DFT results

DFT-r2SCAN gives trigonal TlSbTeO6 (#149) (under biaxial strain of -1% in the (0001) plane) an a of 5.208 Å, a lattice parameter c of 6.340 Å, a ρ_calc of 6.129 g/cm3, an average distance from each atom to its closest neighbor of 2.046 Å, a smallest first-neighbour distance of tellurium of 1.937 Å and a first-shell Te bond distance (max.) of 1.937 Å.

DFT-r2SCAN gives CaHf2Pt3 (P4/mmm) a DOS within ~0.2 eV of EF of 0.545 states/eV per atom, a Drude ħω_p (rms average over x, y and z) of 5.157 eV, a ħω_p,ab of 5.808 eV, a c-axis unscreened plasma energy of 3.506 eV, an orientationally averaged ρλ figure of merit of 11.63 10⁻¹⁶ Ω m² and a ρλ perpendicular to the c-axis of 9.607 10⁻¹⁶ Ω m².

DFT-r2SCAN gives K2Pd3S4 (Fddd) an ω_max of 359 cm-1, an average phonon wavenumber of 179 cm-1, a Debye temp. (from avg. phonon frequency) of 342 K, a maximum phonon gap of 39 cm-1, a zero-point vibrational energy of 33.2 meV/atom and a specific heat capacity at constant volume cV (T = 298 K) of 0.395 J g⁻¹ K⁻¹.

r²SCAN+rVV10 gives BaNbO3 (100) (Pm-3m) on top of Co (100) (Fm-3m) a work of separation of 2.49 J m⁻², a shortest distance across the interface of 2.53 Å and a contact potential difference Φ(BaNbO3) − Φ(Co) of -2.33 eV.

r²SCAN+DMFT at 600 K predicts that rhombohedral Ba4Os3O12 (#166) (double counting: following, bands: r2scan, kelvin: 600) has a proportion of states on the magnetic ions at the poorer edge of the DMFT band gap, defined as 0 if the gap is absent or set by a broad band of 0.00 %.

r²SCAN+U predicts that rhombohedral Mn2InTaO6 (#146) (600 K) has a lattice thermal conductivity κL of an individual 100 nm crystallite along the a axis of 2.3 W m-1 K-1, a b-axis lattice thermal conductivity of a single 100 nm grain of 2.3 W m-1 K-1 and a lattice contribution to the thermal conductivity along c within one grain of size 100 nm of 2.2 W m-1 K-1.

PBEsol+DMFT predicts that monoclinic VPtSSe3 (#6) has a maximum PM-phase persistent d-shell moment of 1.070 μB and a largest instantaneous d-shell magnetic moment of 1.973 μB.

r²SCAN + spin-orbit coupling gives Rb2Mn3Se4 (Ibam) a MAE per unit volume of 0.21 MJ/m³ and an anisotropy energy E_ani of 0.11 meV per magnetic atom.